Computed values

According to r2SCAN, Mg₃PdPt [Cmcm] has an energy above hull of 42 meV/atom, a cohesive energy of 3.67 eV/atom, a states at Fermi level of 0.31 per eV per atom, an unenhanced Sommerfeld coefficient of 3.60 mJ/(mol K²), a density of 7.45 g/cm³ and a formation energy with spin-orbit coupling of -0.669 eV/atom. According to r2SCAN, V₂Se₃ [P1̄] has an energy above hull of 22 meV/atom, a cohesive energy of 4.37 eV/atom, a states at Fermi level of 0.25 per eV per atom, an unenhanced Sommerfeld coefficient of 2.95 mJ/(mol K²) and a density of 5.52 g/cm³. At the r2SCAN level, CoPdPt [Cmcm] shows an energy above hull of 0.0 meV/atom, a cohesive energy of 4.94 eV/atom, a states at Fermi level of 0.67 per eV per atom, an unenhanced Sommerfeld coefficient of 4.77 mJ/(mol K²), a density of 14.38 g/cm³ and a formation energy with spin-orbit coupling of -0.097 eV/atom. At the r2SCAN level, CaNiGa₆ [P4/mmm] shows an energy above hull of 3 meV/atom, a cohesive energy of 3.37 eV/atom, a states at Fermi level of 0.25 per eV per atom, an unenhanced Sommerfeld coefficient of 4.64 mJ/(mol K²) and a density of 6.09 g/cm³.